DFT results

formula & space group & system & theory & remark & result \\
\hline
La$_{2}$MgMnO$_{6}$ & C2/m, #12 & - & r²SCAN+U & has imaginary modes; without LO-TO splitting & highest Γ-point phonon frequency 720 cm-1 \\
AgBiZnO4 & Imma & holes & r²SCAN + SOC & The undoped crystal's own electrons and holes change the coefficient by 10 μV/K or more up to 10²¹ per cm³ at 300 K, up to 10²¹ at 600 K and up to 10²¹ at 900 K, and the second set's often at heavier doping and lower temperature too. Those values, of which some even have their sign reversed, hang on the overlap, and on giving electrons and holes the same relaxation time. r2SCAN can close a real gap. HSE06 gives these bands a gap of 0.37 eV; The holes are so heavy that they may hop rather than move in bands, which the calculation assumes & thermoelectric power at 900 K and a carrier density of 1e+18 cm⁻³ -69 uV/K; thermoelectric power at 900 K and a carrier density of 1e+19 cm⁻³ -69 uV/K; thermoelectric power at 900 K and a carrier density of 1e+20 cm⁻³ -67 uV/K; thermoelectric power at 900 K and a carrier density of 1e+21 cm⁻³ -32 uV/K \\